DFT results

Within r2SCAN meta-GGA, orthorhombic Sc5As2Te2 (Cmce) is found to have a cell volume per atom of 21.9 A^3/atom.
hexagonal MoSeS (P-6m2) (for T = 300 K) was studied in r²SCAN+rVV10, where its median vg of heat-carrying phonons along the κ_max direction equals 2.9 km s⁻¹ and its median lifetime of the phonons responsible for heat conduction along the easiest heat-flow direction equals 32 ps.
monoclinic Ti4Ir2Zn3 (C2/m) was studied in r2SCAN meta-GGA, where its density of electronic states at εF equals 0.73 per eV per atom.
Within r2SCAN meta-GGA, hexagonal CeAgAu (P-6m2) is found to have a N(EF) with SOC of 0.93 per eV per atom.
Within r²SCAN + spin-orbit coupling, SrVRh2 (P4/mmm) is found to have a μ_orb of Rh (spins ∥ a) of 0.003 μB.
the Ta (110)/h-BN monolayer junction was studied in r²SCAN+rVV10 with HSE06 band edges, where its n-SBH equals 3.117 eV and its p-SBH equals 2.503 eV.
HgSc2O4 (C2/m) was studied in r²SCANh, where its cell volume per atom equals 12.5 A^3/atom.
Within r2SCAN meta-GGA, orthorhombic Cd2ZnSe3 (Cmc21) is found to have a modulus of elasticity in shear of 19 GPa and an elastic modulus of 50 GPa.
trigonal Ga2AlNP2 (P3m1) ((0001) plane strained biaxially by +1%) was studied in PBEsol+D3, where its cell volume per atom equals 17.3 A^3/atom.
Within r²SCAN+rVV10 with HSE06 band edges, tetragonal YPO4 (100) on fluorite CaF2 (111) is found to have a VBO (YPO4 relative to CaF2) of 1.26 eV and a CBO (YPO4 relative to CaF2) of -0.36 eV.
SrMgPdZn (R3m) was studied in r2SCAN meta-GGA, where its Sr 4d contribution to N(EF) in states per eV per Sr atom equals 0.62, its Pd 4d contribution to N(EF) in states per eV per Pd atom equals 0.13 and its Zn 3d contribution to N(EF) in states per eV per Zn atom equals 0.005.
Within r2SCAN meta-GGA, 8H-ZnS (for T = 600 K) is found to have a phonon frequency below which 50% of the heat is carried for a grain size of 100 nm of 69 1/cm and a phonon frequency below which 90% of the heat is carried for a grain size of 100 nm of 135 1/cm.
monoclinic Ti3Co4As4 (Pm) was studied in r2SCAN meta-GGA, where its number of 3d electrons per titanium atom in filled states equals 3.0, its occupied Ti 3d band center relative to the Fermi level equals -2.25 eV, its number of 3d electrons per cobalt atom in filled states equals 7.9, its occupied Co 3d band center relative to the Fermi level equals -2.06 eV, its number of 4s electrons per arsenic atom in filled states equals 1.6 and its occupied As 4s band center relative to the Fermi level equals -12.26 eV.
Within r2SCAN meta-GGA, Cd substituting for Nb in LiNbO2 (P63/mmc) (1 in 8) (remark: doubtful) is found to have a net μ_spin per cell of 0.215 μB and a highest spin magnetic moment among all atomic sites of 0.030 μB.
Within r2SCAN meta-GGA, LaCuSb (P-6m2) is found to have a N(EF) with SOC of 0.73 per eV per atom.
Within HSE06 + spin-orbit coupling, orthorhombic Cu2GeS3 (Imm2) is found to have an intrinsic thermopower at 600 K of -201 μV K⁻¹ and an intrinsic thermopower at 900 K of -157 μV K⁻¹.
Within r2SCAN meta-GGA, cubic HfSb (P213) is found to have a highest phonon energy ħω_max of 24 meV.
Within r2SCAN meta-GGA, cubic AlMo4S8 (F-43m) is found to have a magnetization of 0.050 T.
monoclinic HfZrFe7 (Cm) ((1+1) SL) was studied in r2SCAN meta-GGA, where its density of states N(E) averaged over approximately EF ± 0.4 eV equals 0.593 states/eV per atom, its degree of spin polarisation around EF equals -21.56 % and its highest spin magnetic moment among all atomic sites equals 2.546 μB.
A sheet of SnS2 (under an in-plane biaxial strain of +2%) was studied in DFT-LDA, where its ionization potential (IP) equals 7.06 eV.
orthorhombic RhPdB (Fdd2) was studied in r2SCAN meta-GGA, where its color coordinate L* equals 76, its CIE 1976 a* coordinate equals -1, its colour coordinate b* equals 2 and its CIELAB chroma equals 2.
Within HSE06 hybrid DFT, orthorhombic Ca3ScTe4 (Cmmm) is found to have a maximum magnitude of the atomic-sphere moment μ(Sc) of 0.13 μB.
Within r²SCAN+rVV10, tetragonal InGaP2 (112) [zincblende (110)] on top of pyrochlore La2Zr2O7 (110) is found to have a work of separation W_sep of 0.85 J/m^2, a shortest film–substrate distance of 1.92 Å and a dipole-induced potential shift at the interface of 1.58 eV.
Within DFT (PBEsol), orthorhombic TaIrZn (Imm2) is found to have a Hill-averaged Poisson ratio of 0.348, a longitudinal sound speed in the polycrystalline material of 4.601 km s⁻¹, a polycrystalline shear wave velocity of 2.221 km s⁻¹ and a θD from the mean sound velocity of 302.1 K.
tetragonal Ca3Al2O6 (I4/mmm) was studied in DFT-LDA, where its calculated min. direct gap equals 2.615 eV.
HfTiNbTc (F-43m) was studied in DFT (PBEsol), where its formation enthalpy equals -0.10 eV atom⁻¹.
tetragonal Pt9In2Bi (P4/mmm) was studied in r2SCAN meta-GGA, where its density of electronic states at εF equals 0.48 per eV per atom.
rhombohedral Na3NpCl6 (R-3) was studied in r²SCAN+U, where its distance between the nearest sodium and chlorine atoms equals 2.74 Å and its distance between the nearest neptunium and chlorine atoms equals 2.76 Å.
Within HSE06 hybrid DFT, a missing Se atom (VSe) in monoclinic Cu2Ga2SeS3 (C2) (remark: further charges may be stable) is found to have a (0/+2) charge transition level above the VBM of 0.19 eV, a (0/+2) charge transition level below the CBM of 1.75 eV, a (-2/0) charge transition level above the VBM of 1.64 eV and a (-2/0) charge transition level below the CBM of 0.30 eV.
Within HSE06 hybrid DFT, Ba2Ti11O24 (P1) is found to have a clamped-ion dielectric permittivity ε(∞) of 4.76, a RI of 2.18, an optical birefringence of 0.201, a reflectance in the transparent region below the gap of 0.138 and a high-frequency polarizability α∞ of 59.7 Å³ per formula unit.
Within SCAN, tetragonal Hf2TaAl (P4/mmm) is found to have a cell volume per atom of 18.7 A^3/atom.
Within r²SCAN+rVV10, tetragonal Cu2WTe4 (I-42m) is found to have a magnetic moment of 0.00 Bohr magnetons per atom.